DFT results

CoGa₂Se₃ (P3̄m1, #164) by r2SCAN+rVV10 -> cell volume V (Z = 2) 279.5 Å³
CoP3 (Im-3) by rev-vdW-DF2 -> cell volume (32 atoms) 458.2 Å³